Simulation summary

HSE06 predicts that a complex of substitutional Ta on the Zr site and substitutional Mg on the Zr site (Ta_Zr–Mg_Zr) in m-ZrO2 has a net spin moment (charge -1) of 0 μB and a net spin moment (charge -2) of 1 μB.